DFT results

[r²SCAN] LuIr3B2 in P6/mmm: shortest Ir–B bond length = 2.20 angstrom, nearest-neighbour spacing d(Lu–Lu) = 3.11 angstrom
[r²SCAN] TaCoNi2 in I4/mmm: nearest-neighbour spacing d(Ni–Ni) = 2.54 angstrom, shortest Ta–Co bond length = 2.54 angstrom
[r²SCAN] Sr2PbPtO6 in P21/c: shortest Pt–O bond length = 2.03 angstrom, shortest Pb–O bond length = 2.18 angstrom, shortest Sr–O bond length = 2.47 angstrom
[r2SCAN+rVV10] Li2Pb2NpO6 in P-3: shortest Li–O bond length = 1.95 angstrom, shortest Np–O bond length = 2.06 angstrom, shortest Pb–O bond length = 2.21 angstrom
[r2SCAN+rVV10] K10O3Br4 in I4/mmm: shortest K–O bond length = 2.51 angstrom, shortest K–Br bond length = 3.30 angstrom
[r²SCAN] tetragonal LaRh2GaSn in P4/nmm, #129: shortest Rh–Ga bond length = 2.49 angstrom, shortest Rh–Sn bond length = 2.62 angstrom, shortest La–Ga bond length = 3.37 angstrom
[r²SCAN] tetragonal LaTiRh in P4/nmm, #129: shortest Ti–Rh bond length = 2.55 angstrom, shortest La–Rh bond length = 2.92 angstrom
[r²SCAN] monoclinic SrCaGaGeN in P2_1/m, #11: shortest Ga–N bond length = 1.88 angstrom, shortest Ca–N bond length = 2.33 angstrom, shortest Ga–Ge bond length = 2.43 angstrom, shortest Sr–N bond length = 2.70 angstrom
[r2SCAN+rVV10] La5PdSe8 in I-4: shortest Pd–Se bond length = 2.79 angstrom, shortest La–Se bond length = 2.97 angstrom
[r²SCAN] tetragonal Rb2BaPu2O7 in I4/mmm, #139: shortest Pu–O bond length = 1.96 angstrom, shortest Rb–O bond length = 2.85 angstrom, shortest Ba–O bond length = 2.94 angstrom
[r2SCAN+rVV10] C5H5NO3S in P21/c: shortest H–N bond length = 1.04 angstrom, shortest C–H bond length = 1.08 angstrom, nearest-neighbour spacing d(C–C) = 1.37 angstrom, shortest O–S bond length = 1.45 angstrom
[r2SCAN+U] monoclinic U6O11 in Cm, #8: shortest U–O bond length = 2.23 angstrom
[r²SCAN] Y4Ni2Ru in C2/m: nearest-neighbour spacing d(Ni–Ni) = 2.42 angstrom, shortest Y–Ru bond length = 2.72 angstrom
[r2SCAN+rVV10] rhombohedral CrTi3S8 in R-3m, #166: shortest Cr–S bond length = 2.39 angstrom, shortest Ti–S bond length = 2.41 angstrom
[r²SCAN] tetragonal Ni2FeGa in P4/mmm, #123: shortest Ni–Fe bond length = 2.52 angstrom, shortest Ni–Ga bond length = 2.52 angstrom
[r²SCAN] Sr3H5At in Cmcm: shortest Sr–H bond length = 2.41 angstrom, shortest H–At bond length = 3.48 angstrom
[r²SCAN] monoclinic CaPdSn2 in P2_1/m, #11: shortest Pd–Sn bond length = 2.62 angstrom, shortest Ca–Pd bond length = 3.34 angstrom
[r²SCAN] monoclinic Ca6CuIn3 in P2_1/m, #11: shortest Ca–Cu bond length = 2.97 angstrom, shortest Ca–In bond length = 3.16 angstrom, nearest-neighbour spacing d(In–In) = 3.22 angstrom
[r2SCAN+rVV10] monoclinic Tl5LaSe4 in C2/m, #12: shortest Tl–Se bond length = 2.94 angstrom, shortest La–Se bond length = 2.99 angstrom
[r²SCAN] ScPtSi in P-62m: shortest Pt–Si bond length = 2.47 angstrom, shortest Sc–Si bond length = 2.78 angstrom
[r²SCAN] monoclinic Ag2Al2Se3S in C2, #5: shortest Al–S bond length = 2.27 angstrom, shortest Al–Se bond length = 2.39 angstrom, shortest Ag–S bond length = 2.55 angstrom
[r²SCAN] Ba3Zn2In3 in Cmcm: shortest Zn–In bond length = 2.76 angstrom, shortest Ba–Zn bond length = 3.49 angstrom, shortest Ba–In bond length = 3.52 angstrom
[r2SCAN+rVV10] C13H14ClNO2S2 in P21: shortest H–O bond length = 0.97 angstrom, shortest C–H bond length = 1.08 angstrom, shortest C–O bond length = 1.22 angstrom, shortest C–N bond length = 1.38 angstrom, nearest-neighbour spacing d(C–C) = 1.39 angstrom, shortest C–S bond length = 1.65 angstrom
[r²SCAN] orthorhombic Mg6CuAu5 in Cmmm, #65: shortest Mg–Au bond length = 2.75 angstrom, shortest Mg–Cu bond length = 2.78 angstrom